Ge12Si17P3 (P1, triclinic) by r²SCAN → 4s-projected electron count per Ge site in the occupied bands 1.3, band center ε_4s − E_F of occupied Ge states -10.28 eV, 4p-projected electron count per Ge site in the occupied bands 2.7, band center ε_4p − E_F of occupied Ge states -4.76 eV, 3p-projected electron count per Si site in the occupied bands 2.7, band center ε_3p − E_F of occupied Si states -4.97 eV
NaCaDyF6 (P3, trigonal) by r²SCAN → average volume per atom 12.1 A^3/atom
Y2Sc6N (Fm-3m, cubic) by SevenNet-0 (machine-learned potential) → softest optical mode frequency at q = 0 (negative if unstable) -374.4 1/cm
LiC5H3O4N2·H2O (P1) by r²SCAN+rVV10 shifted to the HSE06 gap → refractive index in the long-wavelength limit 1.72, electronic dielectric constant 2.95, index of refraction n for 589 nm light 1.76, long-wavelength Δn 0.476, birefringence at 589 nm 0.541, Abbe number 22
Ni5Ag3 (Fmmm) by GGA-PBEsol → average volume per atom 12.7 A^3/atom
Co4Ni8Pt (C2/m, monoclinic) by r²SCAN + spin-orbit coupling → magnetocrystalline anisotropy constant 0.93 MJ/m³, magnetocrystalline energy 0.069 meV per magnetic atom, μ₀H_K 2.1 T, magnetic hardness parameter 0.96, theoretical maximum energy product 250 kJ/m³, spin magnetisation 1.12 T
Ca2PdAu3Ga2 (P3m1, trigonal) by vdW-DF3-opt2 (remark: doubtful: it includes the strain energy of another functional's geometry) → ΔH_f -0.65 eV atom⁻¹
CsKBi3 (Fmmm, orthorhombic) by TPSS (remark: doubtful: it includes the strain energy of another functional's geometry) → ΔH_f -0.29 eV atom⁻¹